compound, space group, system, functional, remark, result
Mg-Ag-Au compound Mg2Ag5Au5, "C2/m, monoclinic", -, r²SCAN, -, ρλ along the worst axis 13.2 ×10⁻¹⁶ Ω m²
Tl3VSe4 (thallium vanadium selenide), "I-43m, cubic", -, r2SCAN+rVV10, -, specific heat capacity at constant volume cV (T = 298 K) 0.195 kJ/(kg K)
Ba2Hf3O8 (barium hafnium oxide), "C2/m, monoclinic", "Al on the Hf site, Wyckoff position 4h (0, 0.26, 0.5)", r2SCAN with HSE06 band edges, -, transition level ε(0/1-) measured from the VBM 1.13 eV; transition level ε(0/1-) measured down from the CBM 4.57 eV
SrMnSb, P4/nmm, at 4.5 GPa, PBEsol+DMFT, -, largest persistent d-electron local moment in the paramagnet 3.491 μB; largest instantaneous d-shell magnetic moment 3.609 μB
Mg-Pt-Ga-Al compound MgPt4Ga2Al, "R-3m, rhombohedral", -, r²SCAN, "metallic, and in good metals electrons carry most of the heat", K/G 3.25; longitudinal sound velocity 3.95 km/s; transverse speed of sound 1.84 km/s; Debye sound velocity vD 2.08 km/s; Debye characteristic temperature 250 K; minimum lattice thermal conductivity 0.70 W/(m·K)
NaGaSi (sodium gallium silicide), "P4/nmm, tetragonal", -, r²SCAN, -, density 3.239 g/cm³; mean NN distance 2.750 Å; a 4.128 Å; unit cell dimension c 7.268 Å; average nearest-neighbor distance at the 4-coordinate Ga site 2.572 Å
TmPdAs (thulium palladium arsenide), "Pnma, orthorhombic", -, r²SCAN, -, CIELAB lightness 74; a* -1; color parameter b* 3; colour coordinate C* (CIELAB) 3
Nd3RuO7 (neodymium ruthenium oxide), "Amm2, orthorhombic", -, r2SCAN shifted to the HSE06 gap, 4f levels left out, "computed energy difference ΔE (absorption onset minus band gap) 0.16 eV; E_onset (direct absorption, α = 10/μm) 3.07 eV; direct absorption coefficient at 589 nm 0.00 per μm; theoretical maximum power conversion efficiency of a 0.5 μm thick solar cell from direct absorption 8.7 %"
C17H20F2N4O3S, "P1, triclinic", -, r2SCAN+rVV10, -, average electron effective mass 6.60 m_e
Ti-Ta-Nb compound TiTa2Nb2, "C2/m, monoclinic", "wavelength: 633, thickness: 10", "PBEsol, for the best-conducting or the mean polarisation", above a zero of ε1 at 2.20 eV that is too damped to count, ħω_p of the lowest plasmon (most conductive polarisation or polarisation average) 13.51 eV
Sr3Hf2ZrAs6 (strontium hafnium zirconium arsenide), "C2/m, monoclinic", -, r²SCAN, -, Sr 4d projected DOS at the Fermi level (states/eV per Sr atom) 0.085; Hf 5d projected DOS at the Fermi level (states/eV per Hf atom) 0.14; Zr 4d projected DOS at the Fermi level (states/eV per Zr atom) 0.19; As 4s projected DOS at the Fermi level (states/eV per As atom) 0.001; As 4p projected DOS at the Fermi level (states/eV per As atom) 0.083
BaCu2Sb2 (barium copper antimonide), "I4/mmm, tetragonal", -, r²SCAN, -, wavelength at the reflectance minimum 400 nm; reflectance at the local minimum of the reflection spectrum 40 %